Simulation summary

r²SCAN gives Sr2Au4In3Bi in P-4m2 a ⟨V_Bader⟩(Sr) of 21.0 Å³, a ⟨V_Bader⟩(Au) of 29.7 Å³, a ⟨V_Bader⟩(In) of 22.8 Å³ and a ⟨V_Bader⟩(Bi) of 29.8 Å³.